Within PBEsol, SiGeO4 (C2221) is found to have a conventional cell volume of 347.1 Å³ and a number of formula units Z of 4. Within PBE+D3(BJ), Al4Sb3As (P-43m) is found to have a conventional cell volume of 222.3 Å³, a number of formula units Z of 1 and a volume per atom of 27.79 Å³. Hf3Ti2N5 (R-3m) was studied in PBE, where its conventional cell volume (hexagonal axes) equals 326.4 Å³, its number of atoms in the cell equals 30 and its volume per atom equals 10.88 Å³. Ge3Si (R3m) was studied in SevenNet-0 (machine-learned potential), where its conventional cell volume (hexagonal axes, 12 atoms) equals 271.7 Å³. Within PBE, NaLiNb2O6 (R3) is found to have a conventional cell volume (hexagonal axes) of 370.6 Å³ and a number of atoms in the cell of 30. Within r2SCAN, Ag8Cd15Al8TaO32 (I-4) is found to have a conventional cell volume of 1856 Å³, a number of formula units Z of 2 and a volume per atom of 14.50 Å³. Within PBEsol, SrTe (P63/mmc) is found to have a conventional cell volume of 146.8 Å³ and a number of atoms in the cell of 4. Within HSE06, CoRu7 (Fm-3m) is found to have a conventional cell volume (Z = 4) of 412.8 Å³. Within PET-OMAD-S (machine-learned potential), In2Al3AsSb4 (R3m) is found to have a conventional cell volume (hexagonal axes) of 897.3 Å³ and a number of formula units Z of 3. CdZn2TeSe2 (Cmc21) was studied in r2SCAN+rVV10, where its conventional cell volume (24 atoms) equals 625.7 Å³. TiPtSi (Pnma) was studied in MACE-MPA-0+D3(BJ) (machine-learned potential), where its conventional cell volume equals 174.5 Å³ and its number of formula units Z equals 4. Within PET-OMat-S (machine-learned potential), Hf5MnCo4 (P4/mmm) is found to have a conventional cell volume (Z = 1) of 157.0 Å³.